Computed values

| crystal | space group | functional | m* of holes parallel to the (001) plane [mₑ] |
|---|---|---|---|
| Na3Y3PaS8 | R-3m | r2SCAN | 44 |